Computed values

Compound	Space group	Theory	Result
WMo4Al	C2/m	DFT-r2SCAN	elastic constant (C44) 117 GPa; elastic constant (C55) 111 GPa; elastic constant (C66) 113 GPa; elastic constant (C15) 1.7 GPa; elastic constant (C25) 8.2 GPa; elastic constant (C35) -1.4 GPa
La<sub>2</sub>Pd<sub>4</sub>Al<sub>3</sub>Sn	P-4m2, No. 115	DFT-r2SCAN	elastic constant (C11) 160 GPa; elastic constant (C12) 53.2 GPa; elastic constant (C13) 94.9 GPa; elastic constant (C33) 132 GPa; elastic constant (C44) 20.8 GPa; elastic constant (C66) 16.0 GPa
Ca<sub>2</sub>Ir<sub>2</sub>ZnIn<sub>3</sub>	Cm, No. 8	DFT-r2SCAN	elastic constant (C11) 89.1 GPa; elastic constant (C12) 44.4 GPa; elastic constant (C13) 42.8 GPa; elastic constant (C22) 112 GPa; elastic constant (C23) 81.6 GPa; elastic constant (C33) 101 GPa
C<sub>8</sub>H<sub>15</sub>NO<sub>2</sub>	P-1, No. 2	r²SCAN+rVV10	elastic constant (C11) 38.7 GPa; elastic constant (C12) 10.4 GPa; elastic constant (C13) 13.0 GPa; elastic constant (C22) 36.5 GPa; elastic constant (C23) 6.2 GPa; elastic constant (C33) 28.2 GPa
C6H6CaCl2N2O	Pc	r²SCAN+rVV10 and r²SCAN	elastic constant (C46) -2.8 GPa
C16H28N6O18P4Zn2	P-1	r²SCAN+rVV10	elastic constant (C11) 37.2 GPa; elastic constant (C12) 26.5 GPa; elastic constant (C13) 14.6 GPa; elastic constant (C22) 60.0 GPa; elastic constant (C23) 30.0 GPa; elastic constant (C33) 70.9 GPa
ScZr<sub>3</sub>Ti<sub>2</sub>	P-62m, No. 189	DFT-r2SCAN	elastic constant (C11) 134 GPa; elastic constant (C12) 62.4 GPa; elastic constant (C13) 56.0 GPa; elastic constant (C33) 152 GPa; elastic constant (C44) 36.3 GPa
Y5MgIn3	P63/mcm	DFT-r2SCAN	elastic constant (C11) 113 GPa; elastic constant (C12) 45.4 GPa; elastic constant (C13) 24.1 GPa; elastic constant (C33) 103 GPa; elastic constant (C44) 39.1 GPa
CuMg<sub>14</sub>ZnO<sub>16</sub>	Pmmm, No. 47	DFT-r2SCAN	elastic constant (C44) 143 GPa; elastic constant (C55) 141 GPa; elastic constant (C66) 150 GPa
C4H5AgN4S2	P-1	r²SCAN+rVV10	elastic constant (C44) 3.4 GPa; elastic constant (C55) 14.7 GPa; elastic constant (C66) 4.6 GPa; elastic constant (C14) -0.7 GPa; elastic constant (C15) -0.5 GPa; elastic constant (C16) 2.3 GPa
ZrI<sub>2</sub> (zirconium(II) iodide)	Pmn2<sub>1</sub>, No. 31	r²SCAN+rVV10	elastic constant (C44) 3.8 GPa; elastic constant (C55) 8.6 GPa; elastic constant (C66) 33.2 GPa
La2PtAu	P21/m	DFT-r2SCAN	elastic constant (C11) 94.3 GPa; elastic constant (C12) 72.2 GPa; elastic constant (C13) 58.6 GPa; elastic constant (C22) 109 GPa; elastic constant (C23) 71.5 GPa; elastic constant (C33) 98.4 GPa
Sc<sub>3</sub>NiAl<sub>2</sub>	P4/mmm, No. 123	DFT-r2SCAN	elastic constant (C11) 135 GPa; elastic constant (C12) 63.0 GPa; elastic constant (C13) 84.3 GPa; elastic constant (C33) 86.7 GPa; elastic constant (C44) 69.9 GPa; elastic constant (C66) 81.0 GPa
Hf<sub>2</sub>Cr<sub>4</sub>Al<sub>3</sub>C<sub>3</sub>	C2/c, No. 15	DFT-r2SCAN	elastic constant (C11) 333 GPa; elastic constant (C12) 51.1 GPa; elastic constant (C13) 67.5 GPa; elastic constant (C22) 337 GPa; elastic constant (C23) 70.1 GPa; elastic constant (C33) 314 GPa
MgZnSe<sub>2</sub>	Pmc2<sub>1</sub>, No. 26	r²SCAN+rVV10	elastic constant (C11) 88.8 GPa; elastic constant (C12) 45.5 GPa; elastic constant (C13) 37.0 GPa; elastic constant (C22) 89.2 GPa; elastic constant (C23) 40.3 GPa; elastic constant (C33) 100 GPa
C4H3N3O4Zn	Pca21	r²SCAN+rVV10	elastic constant (C11) 25.2 GPa; elastic constant (C12) 11.6 GPa; elastic constant (C13) 15.5 GPa; elastic constant (C22) 25.7 GPa; elastic constant (C23) 18.9 GPa; elastic constant (C33) 50.3 GPa